Calculations on corundum-type In₂O₃ with strained cells' levels (r2SCAN, without spin-orbit coupling) yield a deformation potential E_def of the valence band of 1.0 eV.
With strained cells' levels (r2SCAN, without spin-orbit coupling), we obtain for Bi₃AsSe₃ (space group P2₁/m) a deformation potential E_def of the valence band of 2.4 eV.